DFT results

| Crystal | Symmetry | Case | Functional | Result |
|---|---|---|---|---|
| CaAl2Si2-type BaMg2As2 | - | Cr on the Mg site (Cr_{Mg}) | r²SCAN+rVV10 with HSE06 band edges | unpaired electrons (charge +2) 2; unpaired electrons (charge +1) 3; unpaired electrons (charge 0) 4; unpaired electrons (charge -1) 5 |
| Ca2Ir3As | R-3m, No. 166 | - | SevenNet-l3i5 (machine-learned potential) | elastic constant C44 25.37 GPa; Poisson's ratio (Hill average) 0.334; longitudinal speed of sound in a polycrystal 3.905 km/s; transverse speed of sound in a polycrystal 1.950 km/s; elastic Debye temperature 247.3 K |